Simulation summary

Q: What does r²SCAN give for AgMn2LiN in P4/mmm, #123?
A: The volume is 13.0 Å³ per atom.

Task: estimate the r²SCAN result for TiMo3 in Fm-3m.
Answer: volume 15.6 Å³ per atom